DFT results

When the (001) surface of CuSeO4 (P21/m) (ending in O (out of SeO) over Se (out of SeO) and 2 O, from the bulk band edges) is calculated with r2SCAN meta-GGA, the conduction band minimum below the vacuum level is 7.76 eV.
When a sheet of Ga4TeSeS2 (Pm) (2 layers) is calculated with mTASK (remark: doubtful), the conduction band minimum below the vacuum level is 2.72 eV.
We ran r2SCAN+rVV10 on the (100) surface of monoclinic OSeTe (P2$_{1}$/m, no. 11) (outermost layer Se, subsurface O, from the bulk band edges) and found that its conduction band minimum below the vacuum level is 4.30 eV.
We ran r2SCAN+D3(BJ)-ATM+SOC on a nanosheet of monoclinic S$_{4}$SnTe (C2/m, no. 12) (2-layer) and found that its conduction band minimum below the vacuum level is 5.09 eV.
We ran r2SCAN meta-GGA on the (101) surface of tetragonal AgAlMg$_{2}$S$_{4}$ (I$\bar{4}$2m, no. 121) (outermost layer half a plane of Ag, subsurface S, from the bulk band edges) and found that its conduction band minimum below the vacuum level is 3.23 eV.
We ran r2SCAN+U on the (110) surface of perovskite KNiF3 (Pm-3m) (ending in half a plane of F over KNiF, from the bulk band edges) and found that its conduction band minimum below the vacuum level is 3.10 eV.
When the (001) surface of triclinic B$_{2}$H$_{2}$In$_{2}$K$_{2}$O$_{18}$P$_{4}$ (P$\bar{1}$, no. 2) (outermost layer O, subsurface K, from the bulk band edges) is calculated with r2SCAN meta-GGA, the conduction band minimum below the vacuum level is 2.32 eV.
We ran r2SCAN+rVV10 on the (001) surface of Bi3SbTe6 (P21/m) (ending in Te over Bi and Te, from the bulk band edges) and found that its conduction band minimum below the vacuum level is 4.18 eV.
We ran r2SCAN meta-GGA on the (210) surface of cubic perovskite AgF$_{3}$Zn (outermost layer AgF, subsurface ZnF$_{2}$, from the bulk band edges) and found that its conduction band minimum below the vacuum level is 5.01 eV.
We ran HSE06 hybrid DFT on the (001) surface of tetragonal In$_{2}$Sb$_{4}$SnZn (I$\bar{4}$2m, no. 121) (outermost layer half a plane of Sb, subsurface ZnSn, from the bulk band edges) and found that its conduction band minimum below the vacuum level is 4.52 eV.
We ran HSE06 hybrid DFT on the (11-1) surface of Mg2Cd2Te3Se (C2) (ending in MgCdTeSe over CdTe, from the bulk band edges) and found that its conduction band minimum below the vacuum level is 3.84 eV.
We ran HSE06 hybrid DFT on the (120) surface of orthorhombic CdLi$_{2}$O$_{4}$Si (Pmn2$_{1}$, no. 31) (outermost layer Li, subsurface CdO, O and LiO$_{2}$, from the bulk band edges) and found that its conduction band minimum below the vacuum level is 2.19 eV.
When the (001) surface of monoclinic Ag$_{2}$CuO$_{12}$P$_{4}$ (C2/c, no. 15) (outermost layer O, subsurface O and P, from the bulk band edges) is calculated with HSE06 hybrid DFT, the conduction band minimum below the vacuum level is 5.41 eV.
When the (10$\bar{1}$1) surface of 57R-CSi (outermost layer CSi, subsurface CSi, CSi and Si2C2, from the bulk band edges) is calculated with r2SCAN meta-GGA, the conduction band minimum below the vacuum level is 3.67 eV. In the lab, CSi (6H, P63mc) shows a surface electron affinity of 3.8 eV.
We ran r2SCAN meta-GGA on the (11-20) surface of LaCuZnP2 (P3m1) (ending in LaCuZnP2 over LaCuZnP2, from the bulk band edges) and found that its conduction band minimum below the vacuum level is 3.39 eV.
When a sheet of SiS2 (two layers, turned 180°, S over S) is calculated with DFT-LDA, the conduction band minimum below the vacuum level is 5.33 eV.